Calculated properties

- strontium copper fluoride (Sr$_5$Cu$_2$F$_{12}$) (#123): r2SCAN+rVV10 unit cell volume 297.5 Å³, number of formula units Z 1
- LaSnO2Br (I4mm): DFT (PBEsol) unit cell volume (Z = 2) 197.6 Å³, volume per atom 19.76 Å³
- LiEuF3 (Pm-3m): r2SCAN+rVV10 unit cell volume (5 atoms) 54.80 Å³
- zirconium molybdenum tungsten oxide (Zr$_2$MoW$_3$O$_{16}$) (#1): r2SCAN meta-GGA unit cell volume 285.7 Å³, number of formula units Z 1, volume per atom 12.99 Å³
- intermetallic NaAg$_2$ (#227): MACE-MPA-0 (machine-learned potential) unit cell volume (Z = 8) 528.1 Å³
- indium gallium aluminum arsenide (InGa$_2$Al$_2$As$_5$) (#119): DFT (PBEsol) unit cell volume 476.6 Å³, number of formula units Z 2
- magnesium mercury fluoride (MgHg$_2$F$_6$) (#162): r2SCAN meta-GGA unit cell volume 125.1 Å³, number of atoms in the cell 9
- Ge$_2$Bi$_2$STe$_4$ (#8): DFT (PBE) unit cell volume (Z = 2) 583.0 Å³
- niobium nickel antimonide (NbNi$_9$Sb$_2$) (#123): r2SCAN meta-GGA unit cell volume (12 atoms) 149.4 Å³
- calcium titanium oxide (CaTi$_2$O$_4$) (#63): r2SCAN+rVV10 unit cell volume (28 atoms) 296.8 Å³
- LaRbS2 (#166): CHGNet 0.3.0+D3(BJ) (machine-learned potential) unit cell volume (hexagonal axes) 357.5 Å³, number of atoms in the cell 12
- cesium manganese neptunium sulfide (Cs$_2$MnNp$_2$S$_6$) (#12): r2SCAN+rVV10 unit cell volume (Z = 2) 657.6 Å³, volume per atom 29.89 Å³